r²SCAN + spin-orbit coupling gives n-type conduction in C18H15AgN4O4 [P-1, no. 2] (remark: The electrons are so heavy that they may hop rather than move in bands, which the calculation assumes) a thermoelectric power at 600 K and a carrier density of 1e+18 cm⁻³ of -762 uV/K, a thermoelectric power at 600 K and a carrier density of 1e+19 cm⁻³ of -563 uV/K, a thermoelectric power at 600 K and a carrier density of 1e+20 cm⁻³ of -364 uV/K and a thermoelectric power at 600 K and a carrier density of 1e+21 cm⁻³ of -157 uV/K.